DFT results

manganese metasilicate (MnSiO3) [C2/c, no. 15] by r²SCAN+U -> magnetic moment 0.00 μB/formula unit
BaRuF6 [R-3m] by PBEsol (remark: other calculations of this phase find no net moment) -> magnetic moment 2.0 μB/formula unit
Ti4H9 [I4/mmm] by r²SCAN -> magnetic moment 0.00 μB/formula unit
strontium carbonate (SrCO3) [R32, no. 155] by HSE06 -> magnetic moment 0.00 μB/formula unit
L12 TiCo3 [Pm-3m, no. 221] by PBEsol -> magnetic moment 2.27 μB/formula unit
LiCa2Ni7 [P-4m2, no. 115] by PBE (remark: another spin order may be lower) -> magnetic moment 2.25 μB/formula unit
Ir5Si4 [P-3m1, no. 164] by r²SCAN -> magnetic moment 0.00 μB/formula unit
ErCoSi2 [Cmcm] by vdW-DF2 (remark: other calculations of this phase find no net moment) -> magnetic moment 2.66 μB/formula unit
AgSe2O5 [I-4, no. 82] by PBE+D3 -> magnetic moment 0.00 μB/formula unit
Ho2SiO4Te [Pbcm] by r²SCAN (remark: 4f moments left out) -> magnetic moment 0.00 μB/formula unit
Ba2Ca2As2Te [R-3m, no. 166] by r²SCAN+rVV10 -> magnetic moment 0.00 μB/formula unit
FeCoB [Fmmm, no. 69] by PBE -> magnetic moment 3.11 μB/formula unit
NaCl-type scandium bismuthide by r²SCAN -> magnetic moment 0.00 μB/formula unit
KErO2 [R-3m, no. 166] by r²SCAN (remark: other calculations of this phase find no net moment) -> magnetic moment 3.0 μB/formula unit
Ga3Bi5 [P2/m, no. 10] by r²SCAN+rVV10 -> magnetic moment 0.00 μB/formula unit
FePb [P6/mmm, no. 191] by HISS (remark: another spin order may be lower) -> magnetic moment 3.01 μB/formula unit